RbMgInBr6 in P312 by GGA-PBEsol → unit cell volume 315.1 Å³, number of atoms in the cell 9
Hf2NbWC4 in R-3m by r²SCAN → unit cell volume (hexagonal axes) 551.5 Å³, number of atoms in the cell 48